GGA-PBEsol run on PbSn2Te3 [Immm] finished: cell volume V (Z = 2) = 382.8 Å³